First-principles data

formula, space group, theory, density [g/cm³], mean distance to the nearest neighbour [Å], lattice constant a [Å], lattice constant b [Å], lattice constant c [Å], β of the conventional cell [°]
Ca3BaGe4O12, Pm, DFT (PBEsol), 5.662, 2.008, 5.361, 7.549, 5.362, 90.32